{"compound": "GaInN2", "space_group": "P3m1", "system": "-1.2% biaxial strain parallel to (0001)", "method": "MACE-MPA-0 (machine-learned potential)", "strain energy [meV atom⁻¹]": 2.940, "mean in-plane stress (negative in compression) [GPa]": -2.889}
{"compound": "C2SiTaTi2", "space_group": "P3m1", "system": "under +1.5% shear between [1-100] and [11-20]", "method": "DFT-PBEsol", "strain energy [meV atom⁻¹]": 1.012, "tangential stress [GPa]": 1.817}
{"compound": "B2PSb", "space_group": "R3m", "system": "uniaxial [0001] strain of +3%", "method": "MACE-MPA-0 (machine-learned potential)", "strain energy [meV atom⁻¹]": 7.724, "uniaxial stress (tension positive) [GPa]": 5.424}
{"compound": "HfSiC2", "space_group": "P3m1", "system": "-1.6% biaxial strain in the (0001) plane", "method": "SevenNet-l3i5+D3(BJ) (machine-learned potential)", "strain energy [meV atom⁻¹]": 3.871, "mean in-plane stress (negative in compression) [GPa]": -3.129}
{"compound": "AlAs", "system": "uniaxial [001] strain of -0.8%", "method": "DFT-PBEsol", "strain energy [meV atom⁻¹]": 0.339, "uniaxial stress (tension positive) [GPa]": -0.559}
{"compound": "delafossite CuAlO2", "space_group": "R-3m", "system": "+1% biaxial strain in the (0001) plane, other dimensions held", "method": "DFT-PBEsol", "strain energy [meV atom⁻¹]": 1.783}
{"compound": "GaN", "system": "uniaxial [0001] strain of -1%", "method": "DFT (LDA)", "strain energy [meV atom⁻¹]": 1.260, "uniaxial stress (tension positive) [GPa]": -3.599}
{"compound": "AlGaP2", "space_group": "P3m1", "system": "-1% biaxial strain in the (0001) plane", "method": "GFN1-xTB (tight binding)", "strain energy [meV atom⁻¹]": 2.160, "mean in-plane stress (negative in compression) [GPa]": -1.609}
{"compound": "AsB2Sb", "space_group": "P-4m2", "system": "-2.25% biaxial strain parallel to (001)", "method": "DFT-PBEsol", "strain energy [meV atom⁻¹]": 13.36, "mean in-plane stress (negative in compression) [GPa]": -6.208}
{"compound": "h-BN", "system": "[1-100] axis strained by +2%, remaining dimensions unchanged", "method": "vdW-DF-cx", "strain energy [meV atom⁻¹]": 9.447, "uniaxial stress (tension positive) [GPa]": 17.05}
{"compound": "MgO2Zn", "space_group": "P4/mmm", "system": "+0.8% biaxial strain parallel to (110)", "method": "rigid-ion Morse (force field)", "strain energy [meV atom⁻¹]": 1.194, "mean in-plane stress (negative in compression) [GPa]": 2.519}
{"compound": "GaIn3Sb4", "space_group": "P3m1", "system": "+1.5% biaxial strain parallel to (0001)", "method": "DFT-PBEsol", "strain energy [meV atom⁻¹]": 4.222, "mean in-plane stress (negative in compression) [GPa]": 1.344}
{"compound": "PdIn", "space_group": "Pm-3m", "system": "+3% biaxial strain in the (001) plane, other dimensions held", "method": "PET-MAD-S 1.6 (machine-learned potential)", "strain energy [meV atom⁻¹]": 21.68, "mean in-plane stress (negative in compression) [GPa]": 6.246}
{"compound": "beta-CSi", "system": "-3.6% biaxial strain parallel to (001)", "method": "PET-OMAD-S (machine-learned potential)", "strain energy [meV atom⁻¹]": 36.54, "mean in-plane stress (negative in compression) [GPa]": -16.52}
{"compound": "Cd2Se3TeZn2", "space_group": "Cm", "system": "-1.5% biaxial strain parallel to (001)", "method": "DFT (r2SCAN)", "strain energy [meV atom⁻¹]": 3.016, "mean in-plane stress (negative in compression) [GPa]": -1.107}
{"compound": "GaHSnSr", "space_group": "P3m1", "system": "+0.8% biaxial strain parallel to (0001)", "method": "DFT-PBE", "strain energy [meV atom⁻¹]": 0.974, "mean in-plane stress (negative in compression) [GPa]": 0.907}
{"compound": "MgO4Zn3", "space_group": "Amm2", "system": "uniaxial [010] strain of -3%", "method": "CHGNet 0.3.0 (machine-learned potential)", "strain energy [meV atom⁻¹]": 2.990, "uniaxial stress (tension positive) [GPa]": -2.499}
{"compound": "Mo2S3Te", "space_group": "P3m1", "system": "+0.75% uniaxial strain along [0001]", "method": "PBE+D3(BJ)", "strain energy [meV atom⁻¹]": 0.122, "uniaxial stress (tension positive) [GPa]": 0.487}
{"compound": "Cd2HgS3", "space_group": "I-4m2", "system": "-1% biaxial strain parallel to (001)", "method": "DFT (LDA)", "strain energy [meV atom⁻¹]": 0.855, "mean in-plane stress (negative in compression) [GPa]": -0.510}